At the r2SCAN level, Pr7Ni3 (P63mc) shows a width of hyperbolic range of 0.00 eV and a mean interband ε2 from 800 to 2500 nm of 53.

At the r2SCAN level, η-Zr4Ru2N shows a nearest neighbours (Zr–N) of 2.30 Å and a nearest neighbours (Zr–Ru) of 2.70 Å.

At the SevenNet-0 (machine-learned potential) level, Ba3PbO4 (Amm2) shows a volume of 21.5 Å³/atom.

At the r²SCAN + SOC level, electrons in Ba2SrO3 (Immm) shows a Seebeck coefficient at 600 K (doping 1e+18 per cm³) of -589 μV/K, a Seebeck coefficient at 600 K (doping 1e+19 per cm³) of -392 μV/K, a Seebeck coefficient at 600 K (doping 1e+20 per cm³) of -210 μV/K and a Seebeck coefficient at 600 K (doping 1e+21 per cm³) of -68 μV/K.

At the r²SCAN+U level, K2CrCl5·H2O (Pnma) shows a shear modulus of 8.3 GPa, a Young's modulus of 21.4 GPa, a Poisson ratio of 0.29, a density of 2.33 g/cm³, a hydrostatic bulk modulus of 15.9 GPa and a universal anisotropy index of 1.7.

At the r²SCAN+rVV10 level, I41/amd ZrSiO4(100) on a R-3m CuInO2(01-12) substrate shows a work of separation of 1.39 J/m², a shortest distance across of 2.16 Å and an interface dipole of 0.97 eV.

At the PET-MAD-S 1.6 (machine-learned potential) level, ZrTiAg8 (C2/m) shows a volume of 17.7 Å³/atom.

At the r2SCAN level, KNa2ZnF6 (P21/c) shows an electrons per atom (filled shells, K 3p) of 6.0, a band centre from the Fermi level (filled shells, K 3p) of -10.15 eV, an electrons per atom (filled shells, Zn 3d) of 9.6, a band centre from the Fermi level (filled shells, Zn 3d) of -4.84 eV, an electrons per atom (filled shells, F 2p) of 5.7 and a band centre from the Fermi level (filled shells, F 2p) of -1.81 eV.

According to PBEsol, AgCdGaTe3 (Cm) (Cm ordered phase, 57% dissimilar pairs) (remark: doubtful: it relaxed to a cell whose proportions differ from the given one's by over 8%) has an energy relative to the Cm order with 71% unlike pairs of 2.234 meV/atom.

At the r²SCAN+rVV10 with HSE06 band edges level, a Se-for-S substitution (Se_S) in AuPS4 (P-1) (Wyckoff position 2i (0.33, 0.97, 0.83), at the chemical potential limit that most favours the defect) shows a formation energy with Fermi level at valence band top (charge 0) of 0.05 eV.

At the r2SCAN level, Zr2VMo3 (R-3m) shows a bulk modulus of 186 GPa.

At the r²SCAN+rVV10 level, Ge2TeSe (Pm) shows a net moment of 0.00 μB/atom.